## a-Si<sub>0.51</sub>Al<sub>0.39</sub>Zr<sub>0.1</sub>O<sub>0.921</sub>N<sub>0.589</sub>
r²SCAN+rVV10 results
remark: a learned potential made the glass
lattice vibrational entropy at room temperature: 1.55 k_B per atom
zero-point energy: 98.1 meV atom⁻¹

## cubic Mg<sub>3</sub>Ni<sub>2</sub>Al (space group Fd-3m)
r2SCAN results
ΔE<sub>hull</sub>: 0.0 meV atom⁻¹
cohesive energy (E<sub>coh</sub>): 3.32 eV atom⁻¹
density of states at the Fermi energy: 0.43 per eV per atom
γ<sub>bare</sub>: 6.12 mJ/(mol K²)
theoretical density: 3.87 g/cm3

## a-Si<sub>0.88</sub>Ca<sub>0.12</sub>O<sub>0.734</sub>N<sub>0.764</sub>
r²SCAN+rVV10 results
remark: a learned potential made the glass
lattice vibrational entropy at room temperature: 1.53 k_B per atom
zero-point energy: 104 meV atom⁻¹

## cubic HfRuIrZn (space group F-43m)
r2SCAN results
ΔE<sub>hull</sub>: 32 meV atom⁻¹
cohesive energy (E<sub>coh</sub>): 5.93 eV atom⁻¹
density of states at the Fermi energy: 0.67 per eV per atom
γ<sub>bare</sub>: 6.36 mJ/(mol K²)
theoretical density: 14.6 g/cm3
heat of formation with spin-orbit effects included: -0.612 eV atom⁻¹